First-principles data

HSE predicts that holes trapped by the film itself in amorphous SrTiO₃ (mean over sites) (remark: this method failed its lab check; a learned potential made the glass) has a (+/2+) level relative to the valence band maximum of 1.62 eV, a (+/2+) level's depth below the conduction band minimum of 3.19 eV, a (0/+) level relative to the valence band maximum of 0.97 eV, a (0/+) level's depth below the conduction band minimum of 3.84 eV, a (0/2+) level relative to the valence band maximum of 1.29 eV and a (0/2+) level's depth below the conduction band minimum of 3.51 eV. r2SCAN with HSE06 band edges gives the point defect Al_Zr in O₈P₂SrZr in P1̄, no. 2 (in the growth that favours it most) (remark: further charges may be stable) a defect formation energy E^f for a mid-gap Fermi level of 0.39 eV.